First-principles data

tetragonal K4OBrI (I4mm, tetragonal) by DD-RSH-CAM → calculated band-gap energy 4.45 eV
CuBiO<sub>4</sub> (I-4) by r2SCANh → calculated band-gap energy 1.35 eV
Al<sub>2</sub>SiS (I-42d) by GW (G₀W₀@PBE) → calculated band-gap energy 1.72 eV
CaSbF<sub>6</sub> (R-3) by HSE06 hybrid DFT → calculated band-gap energy 1.54 eV
Zr<sub>0.633</sub>Ti<sub>0.367</sub>S<sub>3</sub> (P2<sub>1</sub>/m), random solid solution by HSE06 hybrid DFT → calculated band-gap energy 1.64 eV
CeMoN3 (Pnma) by HSE06 hybrid DFT → calculated band-gap energy 0.00 eV
wurtzite magnesium selenide, ε<sub>biax</sub> = +2.4% in the (11-20) plane by HSE06 hybrid DFT → calculated band-gap energy 3.44 eV [measured: unstrained MgSe (zinc blende, F-43m): band gap 4.05 eV (300 K)]
SrHfSb (I4/mmm) by SG4 → calculated band-gap energy 0.00 eV